Computed values

MnAl31O47F in P1 was studied in r2SCAN, where its bulk modulus equals 248 GPa.

In5P3Te3 in Cm was studied in r2SCANh, where its magnetic moment equals 0.00 μB per atom.

Within r2SCAN, Hf2MoZn2 in Cmmm is found to have a quadrupole coupling size (Mo) of 1.56 MHz, a highest NQR line (Mo) of 0.467 MHz, a field gradient Vzz (Zn) of 6.27 ×10²¹ V/m², a field gradient's asymmetry (Zn) of 0.69, a quadrupole coupling size (Zn) of 18.5 MHz and a highest NQR line (Zn) of 5.15 MHz.

CB electrons in BaSr2Ti2O7 in I4/mmm was studied in r2SCAN+SOC, where its Seebeck coefficient at 900 K (doping 1e+18 per cm³) equals -656 μV/K, its Seebeck coefficient at 900 K (doping 1e+19 per cm³) equals -458 μV/K, its Seebeck coefficient at 900 K (doping 1e+20 per cm³) equals -261 μV/K and its Seebeck coefficient at 900 K (doping 1e+21 per cm³) equals -81 μV/K.